DFT results

r2SCAN+rVV10 predicts that amorphous C89H11 (ρ = 2.505 g/cm³) (remark: a learned potential made the glass) has a Young's modulus of 377.489 GPa, a mean coordination of 3.299, a mean bond length of 1.464 Å, a formation energy of 0.484 eV/atom and a pressure of 5.535 GPa.